{"compound": "Cu3CoCl2F6", "space_group": "C2/m", "method": "r²SCAN+U", "cobalt site moment [Bohr magnetons]": -2.64, "chlorine site moment [Bohr magnetons]": 0.12}
{"compound": "Fe2PtCu", "space_group": "Cmmm", "method": "DFT-r2SCAN", "iron site moment [Bohr magnetons]": 3.11, "platinum site moment [Bohr magnetons]": 0.38, "copper site moment [Bohr magnetons]": 0.07}
{"compound": "Co10TiB3", "space_group": "Fm-3m", "method": "DFT-r2SCAN", "titanium site moment [Bohr magnetons]": -0.41, "boron site moment [Bohr magnetons]": -0.10}
{"compound": "Au2MnIn", "space_group": "Fm-3m", "method": "DFT-r2SCAN", "manganese site moment [Bohr magnetons]": 4.27, "indium site moment [Bohr magnetons]": -0.03}
{"compound": "Zr3NbPd12", "space_group": "P4/mmm", "method": "DFT-r2SCAN", "niobium site moment [Bohr magnetons]": 0.80}
{"compound": "Zn2MgCuS4", "space_group": "I-42m", "method": "DFT-r2SCAN", "copper site moment [Bohr magnetons]": 0.32, "sulfur site moment [Bohr magnetons]": 0.08}
{"compound": "BaCaRh2Si2", "space_group": "P4mm", "method": "r²SCAN+rVV10", "barium site moment [Bohr magnetons]": 0.04}
{"compound": "Pt6Pd2Fe", "space_group": "P42/mnm", "method": "DFT-r2SCAN", "iron site moment [Bohr magnetons]": 3.59, "palladium site moment [Bohr magnetons]": 0.31}
{"compound": "GaMnBa2Se5", "space_group": "Cmc21", "method": "r²SCAN+rVV10", "manganese site moment [Bohr magnetons]": 3.91}
{"compound": "Ni(ClO4)2 (nickel perchlorate)", "space_group": "R-3", "method": "r²SCAN+rVV10", "nickel site moment [Bohr magnetons]": 1.69}
{"compound": "CuFe3Ti4", "space_group": "P4/mmm", "method": "DFT-r2SCAN", "copper site moment [Bohr magnetons]": -0.06}
{"compound": "EuRbO2", "space_group": "R-3m", "method": "DFT-r2SCAN", "europium site moment [Bohr magnetons]": 6.01, "oxygen site moment [Bohr magnetons]": -0.10}
{"compound": "alpha-potassium ytterbium tungstate", "method": "DFT-r2SCAN", "ytterbium site moment [Bohr magnetons]": 0.96}
{"compound": "Pd12MnMg3", "space_group": "P4/mmm", "method": "DFT-r2SCAN", "manganese site moment [Bohr magnetons]": 4.17}
{"compound": "CrO5As", "space_group": "P21/c", "method": "r²SCAN+U+rVV10", "chromium site moment [Bohr magnetons]": 0.88}
{"compound": "CdIrTeO6", "space_group": "P-31c", "method": "DFT-r2SCAN", "iridium site moment [Bohr magnetons]": 0.45}
{"compound": "BiEu2H", "space_group": "P4/nmm", "method": "r²SCAN+rVV10", "bismuth site moment [Bohr magnetons]": -0.12}
{"compound": "Sr2TiRuO6", "space_group": "Fm-3m", "method": "DFT-r2SCAN", "titanium site moment [Bohr magnetons]": -0.08, "ruthenium site moment [Bohr magnetons]": 1.12, "oxygen site moment [Bohr magnetons]": 0.10}
{"compound": "Fe3MnTi2", "space_group": "P63/mmc", "method": "DFT-r2SCAN", "titanium site moment [Bohr magnetons]": -1.12, "manganese site moment [Bohr magnetons]": 2.87, "iron site moment [Bohr magnetons]": 2.47}
{"compound": "VMg2Tl3F9", "space_group": "P-3m1", "method": "r²SCAN+U", "vanadium site moment [Bohr magnetons]": 2.30}
{"compound": "Ni2Co15Zr2", "space_group": "R-3m", "method": "DFT-r2SCAN", "zirconium site moment [Bohr magnetons]": -0.45, "nickel site moment [Bohr magnetons]": 0.59}
{"compound": "TcBi3O7", "space_group": "P21", "method": "DFT-r2SCAN", "technetium site moment [Bohr magnetons]": 1.15}
{"compound": "Tc2NiBa4O12", "space_group": "R-3m", "method": "r²SCAN+U", "nickel site moment [Bohr magnetons]": 1.72}
{"compound": "CrMg3I8", "space_group": "C2/m", "method": "r²SCAN+U+rVV10", "chromium site moment [Bohr magnetons]": 3.73}
{"compound": "BiNpCl6", "space_group": "R-3", "method": "r²SCAN+rVV10", "neptunium site moment [Bohr magnetons]": 3.67}
{"compound": "IrFe2Ba3O9", "space_group": "P63mc", "method": "r²SCAN+U", "iridium site moment [Bohr magnetons]": 1.13}
{"compound": "LiPuZrS4", "space_group": "Imma", "method": "DFT-r2SCAN", "plutonium site moment [Bohr magnetons]": 4.66, "zirconium site moment [Bohr magnetons]": 0.06}
{"compound": "Am2CeN3", "space_group": "Immm", "method": "DFT-r2SCAN", "cerium site moment [Bohr magnetons]": 0.48, "americium site moment [Bohr magnetons]": 5.69}
{"compound": "NpTlK2Br6", "space_group": "P21/c", "method": "r²SCAN+rVV10", "neptunium site moment [Bohr magnetons]": 3.76}
{"compound": "Cm3ReN6", "space_group": "Cmc21", "method": "DFT-r2SCAN", "rhenium site moment [Bohr magnetons]": 0.04}
{"compound": "Pu2ClF4", "space_group": "R-3m", "method": "r²SCAN+U", "plutonium site moment [Bohr magnetons]": 4.84}
{"compound": "AlNi9La2", "space_group": "Cmmm", "method": "DFT-r2SCAN", "lanthanum site moment [Bohr magnetons]": -0.04}